DFT results

- gallium hafnium nitride GaHf4N3 [P6_3/mmc, No. 194]: r²SCAN modulus of rigidity 132 GPa, modulus of elasticity in tension 327 GPa
- silver beryllium tin selenide Ag2BeSnSe4 [I-42m, No. 121], (102) face: r2SCAN+rVV10 (remark: perhaps lowered by a distortion) surface formation energy 0.49 J/m2